tetragonal BaPd2GaSn (space group No. 129), tin-119 Mössbauer spectra
functional: r2SCAN
δ(Sn) relative to CaSnO3 or SnO2: 2.03 mm/s
Mössbauer quadrupole splitting of tin: 1.10 mm/s
Vzz at the Sn nucleus: -13.3 ×10²¹ V/m²
Sn quadrupolar asymmetry parameter ηQ: 0.00